First-principles data

compound; symmetry; functional; net moment per formula unit [μB]
trigonal La2BiI2; P-3m1, No. 164; rev-vdW-DF2; 0.00